r²SCAN gives FeMnV3 in C2/m a net moment per formula unit of 0.61 μB. r²SCAN gives Be4CuSc in P6222 a net moment per formula unit of 0.00 μB. r2SCAN+rVV10 gives Pb3O5C in Cmc21 a net moment per formula unit of 0.00 μB. r²SCAN gives AlB2-type TaB2 a net moment per formula unit of 0.00 μB. optB88-vdW gives GaFe2C in P63/mmc (remark: not the ground state) a net moment per formula unit of 2.37 μB. r2SCAN+U gives Cr4CoMgO8 in F-43m a net moment per formula unit of 0.00 μB. GGA-PBEsol predicts that Zr7Li2S9 in P3m1 has a net moment per formula unit of 0.00 μB. r²SCAN predicts that PdRuF6 in P312 has a net moment per formula unit of 0.00 μB.